{"formula": "trigonal Sc3Rh4Ga2", "sg": "P-3m1", "xc": "r²SCAN", "average net Bader charge per Sc atom [e]": 1.49, "average net Bader charge per Rh atom [e]": -1.17, "average net Bader charge per Ga atom [e]": 0.11}
{"formula": "orthorhombic LaScTe3", "sg": "Pnma", "xc": "r2SCAN+rVV10", "average net Bader charge per La atom [e]": 1.74, "average net Bader charge per Sc atom [e]": 1.69, "average net Bader charge per Te atom [e]": -1.14}
{"formula": "tetragonal Na2ClF", "sg": "P4/nmm", "xc": "r²SCAN", "average net Bader charge per Na atom [e]": 0.89, "average net Bader charge per Cl atom [e]": -0.89, "average net Bader charge per F atom [e]": -0.89}
{"formula": "rhombohedral MgHf4Te8", "sg": "R-3m", "xc": "r2SCAN+rVV10", "average net Bader charge per Mg atom [e]": 1.64, "average net Bader charge per Hf atom [e]": 1.75, "average net Bader charge per Te atom [e]": -1.08}
{"formula": "La2Ge9", "sg": "Pmmn", "xc": "r²SCAN", "average net Bader charge per La atom [e]": 1.47, "average net Bader charge per Ge atom [e]": -0.33}
{"formula": "hexagonal C6H6N9Na3O3 (sodium tricyanomelaminate trihydrate)", "sg": "P-62c", "xc": "r2SCAN+rVV10", "average net Bader charge per Na atom [e]": 0.89, "average net Bader charge per C atom [e]": 1.70, "average net Bader charge per O atom [e]": -1.27, "average net Bader charge per N atom [e]": -1.41, "average net Bader charge per H atom [e]": 0.61}
{"formula": "monoclinic BiSAt", "sg": "P2_1/m", "xc": "r2SCAN+rVV10", "average net Bader charge per Bi atom [e]": 1.20, "average net Bader charge per S atom [e]": -0.84, "average net Bader charge per At atom [e]": -0.36}
{"formula": "hexagonal Sr2Mo3As3", "sg": "P-6m2", "xc": "r²SCAN", "average net Bader charge per Sr atom [e]": 1.39, "average net Bader charge per Mo atom [e]": 0.48, "average net Bader charge per As atom [e]": -1.40}
{"formula": "tetragonal Cu5SnAs", "sg": "P4/mmm", "xc": "r²SCAN", "average net Bader charge per Cu atom [e]": 0.09, "average net Bader charge per Sn atom [e]": 0.13, "average net Bader charge per As atom [e]": -0.55}
{"formula": "Fe3Ni", "sg": "P2/m", "xc": "r²SCAN", "average net Bader charge per Fe atom [e]": 0.12, "average net Bader charge per Ni atom [e]": -0.35}
{"formula": "cubic WFeSn", "sg": "F-43m", "xc": "r²SCAN", "average net Bader charge per W atom [e]": 0.51, "average net Bader charge per Fe atom [e]": -0.65, "average net Bader charge per Sn atom [e]": 0.14}
{"formula": "struvite-type KMgAsO4·6H2O", "xc": "r2SCAN+rVV10", "average net Bader charge per K atom [e]": 0.89, "average net Bader charge per Mg atom [e]": 1.78, "average net Bader charge per H atom [e]": 0.63, "average net Bader charge per As atom [e]": 2.80, "average net Bader charge per O atom [e]": -1.31}
{"formula": "orthorhombic Mg2Hf3Ag2", "sg": "Cmmm", "xc": "r²SCAN", "average net Bader charge per Mg atom [e]": 1.03, "average net Bader charge per Hf atom [e]": 0.42, "average net Bader charge per Ag atom [e]": -1.66}
{"formula": "orthorhombic RbAgUTe3", "sg": "Cmcm", "xc": "r2SCAN+rVV10", "average net Bader charge per Rb atom [e]": 0.80, "average net Bader charge per Ag atom [e]": 0.00, "average net Bader charge per U atom [e]": 1.79, "average net Bader charge per Te atom [e]": -0.86}
{"formula": "monoclinic Ag2TiTe3", "sg": "P2_1/m", "xc": "r2SCAN+rVV10", "average net Bader charge per Ag atom [e]": 0.04, "average net Bader charge per Ti atom [e]": 1.48, "average net Bader charge per Te atom [e]": -0.52}
{"formula": "cubic HfCr4Al", "sg": "F-43m", "xc": "r²SCAN", "average net Bader charge per Hf atom [e]": 1.17, "average net Bader charge per Cr atom [e]": -0.36, "average net Bader charge per Al atom [e]": 0.27}
{"formula": "orthorhombic BaMgGaAl2", "sg": "Imm2", "xc": "r²SCAN", "average net Bader charge per Ba atom [e]": 1.15, "average net Bader charge per Mg atom [e]": 1.40, "average net Bader charge per Ga atom [e]": -1.74, "average net Bader charge per Al atom [e]": -0.41}
{"formula": "rhombohedral Y3Zr3NbN8", "sg": "R-3m", "xc": "r²SCAN", "average net Bader charge per Y atom [e]": 1.90, "average net Bader charge per Zr atom [e]": 2.21, "average net Bader charge per Nb atom [e]": 2.34, "average net Bader charge per N atom [e]": -1.84}
{"formula": "monoclinic CsEuVS4", "sg": "P2_1/m", "xc": "r2SCAN+rVV10", "average net Bader charge per Cs atom [e]": 0.83, "average net Bader charge per Eu atom [e]": 1.60, "average net Bader charge per V atom [e]": 1.58, "average net Bader charge per S atom [e]": -1.00}
{"formula": "Y3CoGa", "sg": "C2/m", "xc": "r²SCAN", "average net Bader charge per Y atom [e]": 1.31, "average net Bader charge per Co atom [e]": -2.03, "average net Bader charge per Ga atom [e]": -1.89}
{"formula": "orthorhombic La3BiS6", "sg": "Cmc2_1", "xc": "r2SCAN+rVV10", "average net Bader charge per La atom [e]": 1.94, "average net Bader charge per Bi atom [e]": 1.29, "average net Bader charge per S atom [e]": -1.19}
{"formula": "K3Cd2PdF9", "sg": "P-3m1", "xc": "r²SCAN", "average net Bader charge per K atom [e]": 0.92, "average net Bader charge per Cd atom [e]": 1.50, "average net Bader charge per Pd atom [e]": 1.30, "average net Bader charge per F atom [e]": -0.78}
{"formula": "tetragonal LiSr2Pt4Si3", "sg": "P-4m2", "xc": "r²SCAN", "average net Bader charge per Li atom [e]": 0.85, "average net Bader charge per Sr atom [e]": 1.41, "average net Bader charge per Pt atom [e]": -1.44, "average net Bader charge per Si atom [e]": 0.70}
{"formula": "trigonal BaThV2O8", "sg": "P-3m1", "xc": "r²SCAN", "average net Bader charge per Ba atom [e]": 1.69, "average net Bader charge per Th atom [e]": 2.86, "average net Bader charge per V atom [e]": 2.26, "average net Bader charge per O atom [e]": -1.13}
{"formula": "rhombohedral MgHf2Rh4Sn", "sg": "R-3m", "xc": "r²SCAN", "average net Bader charge per Mg atom [e]": 1.59, "average net Bader charge per Hf atom [e]": 1.70, "average net Bader charge per Rh atom [e]": -1.33, "average net Bader charge per Sn atom [e]": 0.35}
{"formula": "tetragonal BaMg2OsH8", "sg": "P4_2/mmc", "xc": "r²SCAN", "average net Bader charge per Ba atom [e]": 1.50, "average net Bader charge per Mg atom [e]": 1.67, "average net Bader charge per Os atom [e]": -0.21, "average net Bader charge per H atom [e]": -0.58}
{"formula": "Sc4Mn2Cu3C3", "sg": "C2/c", "xc": "r²SCAN", "average net Bader charge per Sc atom [e]": 1.63, "average net Bader charge per Mn atom [e]": 0.80, "average net Bader charge per Cu atom [e]": -0.85, "average net Bader charge per C atom [e]": -1.86}
{"formula": "monoclinic RbTaS3", "sg": "P2_1/m", "xc": "r2SCAN+rVV10", "average net Bader charge per Rb atom [e]": 0.84, "average net Bader charge per Ta atom [e]": 2.13, "average net Bader charge per S atom [e]": -0.99}
{"formula": "orthorhombic Ba2SrWN4", "sg": "Pmn2_1", "xc": "r²SCAN", "average net Bader charge per Ba atom [e]": 1.40, "average net Bader charge per Sr atom [e]": 1.50, "average net Bader charge per W atom [e]": 2.36, "average net Bader charge per N atom [e]": -1.66}
{"formula": "tetragonal Sc2Pd4GaAl", "sg": "P4/mmm", "xc": "r²SCAN", "average net Bader charge per Sc atom [e]": 1.64, "average net Bader charge per Pd atom [e]": -1.19, "average net Bader charge per Ga atom [e]": 0.17, "average net Bader charge per Al atom [e]": 1.30}
{"formula": "monoclinic Ti6C3P", "sg": "P2_1/m", "xc": "r²SCAN", "average net Bader charge per Ti atom [e]": 1.38, "average net Bader charge per C atom [e]": -2.13, "average net Bader charge per P atom [e]": -1.92}
{"formula": "orthorhombic Sc2PtS", "sg": "Cmcm", "xc": "r²SCAN", "average net Bader charge per Sc atom [e]": 1.68, "average net Bader charge per Pt atom [e]": -1.82, "average net Bader charge per S atom [e]": -1.53}